DFT results

MgCu2Si2 (space group I4/mmm)
functional: DFT-r2SCAN
Cu NQCC (absolute value): 1.27 MHz
maximum copper nuclear quadrupole resonance (NQR) frequency: 0.637 MHz
principal component of the electric field gradient at the silicon site: -1.55 ×10²¹ V/m²
EFG asymmetry (Si): 0.00

C18H6Br2N2O2 (space group P21/c)
functional: r2SCAN+rVV10
N NQCC (absolute value): 4.97 MHz
maximum nitrogen nuclear quadrupole resonance (NQR) frequency: 4.21 MHz
principal component of the electric field gradient at the bromine site: 73.7 ×10²¹ V/m²
EFG asymmetry (Br): 0.13
Br NQCC (absolute value): 550 MHz
maximum bromine nuclear quadrupole resonance (NQR) frequency: 276 MHz

La2Pd3Ge2 (space group C2/m)
functional: DFT-r2SCAN
Ge NQCC (absolute value): 38.8 MHz
maximum germanium nuclear quadrupole resonance (NQR) frequency: 6.44 MHz

Na2BaNb2O7 (space group Imm2)
functional: DFT-r2SCAN
Ba NQCC (absolute value): 11.9 MHz
maximum barium nuclear quadrupole resonance (NQR) frequency: 6.14 MHz
principal component of the electric field gradient at the niobium site: 11.1 ×10²¹ V/m²
EFG asymmetry (Nb): 0.91
Nb NQCC (absolute value): 85.5 MHz
maximum niobium nuclear quadrupole resonance (NQR) frequency: 13.3 MHz

C12H15NO5S (space group P21)
functional: r2SCAN+rVV10
S NQCC (absolute value): 12.7 MHz
maximum sulfur nuclear quadrupole resonance (NQR) frequency: 6.39 MHz

NiPt6Cu2 (space group Fmmm)
functional: DFT-r2SCAN
Cu NQCC (absolute value): 3.49 MHz
maximum copper nuclear quadrupole resonance (NQR) frequency: 1.87 MHz

Ba3LaRhO6 (space group R-3c)
functional: DFT-r2SCAN
O NQCC (absolute value): 5.51 MHz
maximum oxygen nuclear quadrupole resonance (NQR) frequency: 1.64 MHz

Ba2MgGa3Ge4 (space group P-4m2)
functional: DFT-r2SCAN
Mg NQCC (absolute value): 0.562 MHz
maximum magnesium nuclear quadrupole resonance (NQR) frequency: 0.169 MHz

BaRu4Sn6 (space group I-42m)
functional: DFT-r2SCAN
Ru NQCC (absolute value): 52.2 MHz
maximum ruthenium nuclear quadrupole resonance (NQR) frequency: 14.8 MHz

K2CaCuBr5 (space group Cmc21)
functional: r2SCAN+rVV10
Cu NQCC (absolute value): 19.5 MHz
maximum copper nuclear quadrupole resonance (NQR) frequency: 10.1 MHz

Cs4HClF2 (space group P2/m)
functional: r2SCAN+rVV10
Cl NQCC (absolute value): 0.861 MHz
maximum chlorine nuclear quadrupole resonance (NQR) frequency: 0.434 MHz

TiPd5Ge (space group P4/mmm)
functional: DFT-r2SCAN
Ge NQCC (absolute value): 1.84 MHz
maximum germanium nuclear quadrupole resonance (NQR) frequency: 0.306 MHz

La2Pd2Sn (space group Immm)
functional: DFT-r2SCAN
Pd NQCC (absolute value): 296 MHz
maximum palladium nuclear quadrupole resonance (NQR) frequency: 88.8 MHz
principal component of the electric field gradient at the tin site: -7.04 ×10²¹ V/m²
EFG asymmetry (Sn): 0.76

CaBi(BF4)F6 (space group P21/c)
functional: DFT-r2SCAN
Bi NQCC (absolute value): 129 MHz
maximum bismuth nuclear quadrupole resonance (NQR) frequency: 21.3 MHz
principal component of the electric field gradient at the boron site: -0.097 ×10²¹ V/m²
EFG asymmetry (B): 0.93
B NQCC (absolute value): 0.096 MHz
maximum boron nuclear quadrupole resonance (NQR) frequency: 0.054 MHz

Ba2CuGa4Ge3 (space group P-4m2)
functional: DFT-r2SCAN
Cu NQCC (absolute value): 15.9 MHz
maximum copper nuclear quadrupole resonance (NQR) frequency: 7.96 MHz

V2PtGe (space group P4/mmm)
functional: DFT-r2SCAN
Ge NQCC (absolute value): 27.3 MHz
maximum germanium nuclear quadrupole resonance (NQR) frequency: 4.55 MHz

Mg2Pt3Ga2 (space group R-3m)
functional: DFT-r2SCAN
Ga NQCC (absolute value): 32.4 MHz
maximum gallium nuclear quadrupole resonance (NQR) frequency: 16.2 MHz

Mg2Ru2Ge (space group P4/mbm)
functional: DFT-r2SCAN
Ru NQCC (absolute value): 32.0 MHz
maximum ruthenium nuclear quadrupole resonance (NQR) frequency: 8.52 MHz
principal component of the electric field gradient at the germanium site: 22.4 ×10²¹ V/m²
EFG asymmetry (Ge): 0.00
Ge NQCC (absolute value): 106 MHz
maximum germanium nuclear quadrupole resonance (NQR) frequency: 17.7 MHz

CsScVI6 (space group P312)
functional: r2SCAN+U+rVV10
Sc NQCC (absolute value): 0.061 MHz
maximum scandium nuclear quadrupole resonance (NQR) frequency: 0.013 MHz
principal component of the electric field gradient at the vanadium site: -0.061 ×10²¹ V/m²
EFG asymmetry (V): 0.00
V NQCC (absolute value): 0.077 MHz
maximum vanadium nuclear quadrupole resonance (NQR) frequency: 0.017 MHz

La2CoF8 (space group C2/m)
functional: r2SCAN+U
Co NQCC (absolute value): 95.4 MHz
maximum cobalt nuclear quadrupole resonance (NQR) frequency: 19.9 MHz

CsEuZnO3 (space group Cmcm)
functional: DFT-r2SCAN
Zn NQCC (absolute value): 24.5 MHz
maximum zinc nuclear quadrupole resonance (NQR) frequency: 6.89 MHz

Pd8CuGe2 (space group Immm)
functional: DFT-r2SCAN
Ge NQCC (absolute value): 7.68 MHz
maximum germanium nuclear quadrupole resonance (NQR) frequency: 1.27 MHz

Y2MgIr5B2 (space group P4/mbm)
functional: DFT-r2SCAN
B NQCC (absolute value): 0.302 MHz
maximum boron nuclear quadrupole resonance (NQR) frequency: 0.154 MHz

SrMgRh2Ge2 (space group P4mm)
functional: DFT-r2SCAN
Mg NQCC (absolute value): 2.14 MHz
maximum magnesium nuclear quadrupole resonance (NQR) frequency: 0.643 MHz
principal component of the electric field gradient at the rhodium site: -2.12 ×10²¹ V/m²
EFG asymmetry (Rh): 0.50